r2SCAN+U gives Fe8TiO14 (space group R3) (gap: own, wavelength: 589, thickness: 500) a calculated absorption onset relative to the band gap of 0.18 eV, a calculated Kane energy EP of the lowest direct interband transition of 0.03 eV, an index of refraction at 589 nm of 2.82 and a birefringence Δn at 589 nm of 0.174.
r2SCAN+U predicts that TlSrUCl₆ (space group P-31c, trigonal) has a formation energy of -2.2 eV/atom.
DFT-LDA gives BaSnS₃ (space group Pm-3m, cubic) (at p = 12 GPa) a DOS within ~0.2 eV of EF of 0.313 states/eV per atom, a Voigt–Reuss–Hill shear modulus of 50.30 GPa, a Hill-averaged Young's modulus of 132.7 GPa, an elastic stiffness constant C11 of 241.4 GPa, an elastic stiffness constant C12 of 62.65 GPa and an elastic stiffness constant C44 of 33.55 GPa.
r²SCAN gives hexagonal Al₄SiC₄ (T = 300 K) a κL,a of 32 W/(m·K), a lattice thermal conductivity κl in the b direction of 32 W/(m·K) and a lattice thermal conductivity κl in the c direction of 20 W/(m·K).
r²SCAN predicts that Sr2MgPd3Ge4 (space group P-4m2) has a C11 of 126 GPa, a C12 of 44.7 GPa, a C13 of 68.6 GPa, a C33 of 120 GPa, a C44 of 41.9 GPa and a C66 of 23.9 GPa.
r2SCAN+U gives Tl₃InV₂F₉ (space group C2/m, monoclinic) a DOS(EF) (with SOC) of 0.17 per eV per atom.
r²SCAN gives FePt₅ (space group Cmmm, orthorhombic) a site magnetic moment (max.) of 3.56 μ_B, a spontaneous magnetization of 0.68 T, a modulus of the electron spin polarization P(EF) of 13 % and a min(E_non-FM) − EFM of 22 meV per magnetic atom.
r2SCAN with the coupling to phonons gives Ho₃S₄ (space group Cmmm, orthorhombic) a r2SCAN Sommerfeld coefficient of 4.49 mJ/(mol K²).
r²SCAN gives MgRuPtSn (space group Pmmm, orthorhombic) a Re(ε) at 633 nm of 5.4 and an imaginary part of the dielectric function at 633 nm of 22.
r2SCAN+rVV10 gives the NbPd₃(112)/Pd₂Si(11-21) interface an interface separation energy of 3.66 J m-2, a minimum interfacial distance of 2.35 Å and a work function difference (NbPd₃ minus Pd₂Si) of -0.15 eV.
r²SCAN predicts that K₃Na₂AgF₉ (space group C2/m, monoclinic) has a magnetization M of 0.1 μ_B/atom.
r2SCAN with HSE06 band edges gives a missing Mg atom (VMg) in Mg₂Mo₃O₈ (space group P6₃mc, hexagonal) (2b site (1/3, 2/3, 0), under the growth conditions most favorable for the defect) a defect formation energy with EF halfway between the VBM and CBM of 2.60 eV.
r²SCAN predicts that NbGa₃ (space group I4/mmm, tetragonal) has a density of 8.00 g/cm³, an energy above the convex hull of competing phases of -21 meV per atom, a cohesive energy of 4.09 eV/atom and a total DOS at the Fermi energy of 0.15 per eV per atom.
r²SCAN gives GdNi₃ (space group R-3m, rhombohedral) a density of 9.70 g/cm³, an energy above the convex hull of competing phases of -4 meV per atom, a cohesive energy of 4.82 eV/atom and a total DOS at the Fermi energy of 0.73 per eV per atom.
r²SCAN predicts that TaCoGe (space group F-43m, cubic) has an E_hull of 0.0 meV per atom, a cohesive energy of 5.99 eV/atom, a density of 11.43 g/cm³ and a DFT+SOC formation energy of -0.471 eV/atom.
r2SCAN+rVV10 gives BaPdTe (space group P63/mmc) a volume of 29 Å³ per atom.